Calculated properties

Q: What does DFT-HSE06 give for TiHg (space group No. 51)?
A: The wavenumber of the lowest-lying optical phonon at the Brillouin zone centre (negative if imaginary) is 66.38 cm-1.